First-principles data

Calculations on trigonal MoGa$_{16}$Si$_{15}$O$_{48}$ (P312) with r²SCAN (remark: the magnetic order is undecided) yield a magnetic moment of 2.00 μB per formula unit.
With r²SCAN, we obtain for cubic LaCa$_3$H$_8$ (Pm-3m) a net magnetic moment of 0.00 μB per formula unit.
Calculations on tetragonal CuLiO (I4/mmm) with r2SCAN+U+rVV10 yield a net magnetic moment of 0.00 μB per formula unit.
Calculations on tetragonal Al$_4$RuCuCo$_6$ (I4mm) with PBEsol+SOC (remark: another spin order may be lower) yield a net moment of 6.87 μB/formula unit.
Calculations on alpha-CrSr$_2$O$_4$ (I4/mmm) with AM05 (remark: other calculations of this phase find no net moment) yield a total spin moment of 1.96 μB/formula unit.
Calculations on K2FeVS4 (P4222) with HSE06 yield a magnetic moment of 0.00 μB/formula unit.
Calculations on orthorhombic AuNa$_2$CsS$_2$ (Pnnm) with HSE06 yield a net moment per formula unit of 0.00 μB.
Calculations on triclinic PbBa$_8$Ge$_7$O$_{24}$ (P1) with HSE06 yield a net magnetic moment of 0.00 μB/formula unit.
Calculations on orthorhombic Ba2SiO4 (Pnma) with r2SCAN+rVV10 yield a magnetic moment of 0.00 μB/formula unit.
With PBE, we obtain for GaCrS2 (R-3m) a M$_{tot}$ per f.u. of 3.03 Bohr magnetons.
Calculations on monoclinic NiKO$_2$ (C2/m) with r2SCAN+U (remark: the magnetic order is undecided) yield a magnetic moment of 1.0 μB/formula unit.
Calculations on orthorhombic WNbS$_4$ (Pmma) with r2SCAN+rVV10 yield a M$_{tot}$ per f.u. of 0.00 Bohr magnetons.
Calculations on trigonal UPbO$_2$F$_4$ (P-3m1) with r²SCAN yield a magnetic moment of 0.00 μB per formula unit.
With r2SCAN+rVV10, we obtain for chalcopyrite BeSiAs$_2$ a net moment per formula unit of 0.00 μB.
With r2SCAN+rVV10, we obtain for Pb2Cr2Te5 (P-3m1) (remark: another spin order may be lower) a magnetic moment per formula unit of 6.21 μB.
With r²SCAN, we obtain for YCoSn2 (P21/m) a net moment per formula unit of 0.00 μB.
Calculations on K2Li2TiO4 (P21/c) with r²SCAN yield a magnetic moment of 0.00 μB per formula unit.
Calculations on monoclinic BiPbO$_2$I (P2$_1$/m) with r²SCAN yield a total magnetic moment of 0.00 μB/formula unit.
Calculations on tetragonal InIr$_2$Ta$_2$Sb (I-42d) with PBE yield a magnetic moment per formula unit of 0.00 μB.
With r²SCAN, we obtain for tetragonal Fe$_2$Mn$_6$V$_7$ (I4/mmm) a magnetic moment of 4.52 μB per formula unit.
With PBE, we obtain for monoclinic Co$_4$Fe$_7$Mo$_6$C$_5$ (C2/m) (remark: another spin order may be lower) a net magnetic moment of 12.41 μB per formula unit.
Calculations on GaGe14VO32 (Cmmm) with r2SCAN+rVV10 yield a magnetic moment per formula unit of 0.00 μB.
With r²SCAN, we obtain for monoclinic V$_{12}$CuAg$_{11}$F$_{72}$ (P2/m) (remark: the magnetic order is undecided) a total moment μ$_{tot}$ of 0.00 μB per formula unit.
Calculations on rhombohedral Fe$_3$Si$_2$ (R-3m) with AM05 (remark: other calculations of this phase find no net moment) yield a M$_{tot}$ per f.u. of 4.58 Bohr magnetons.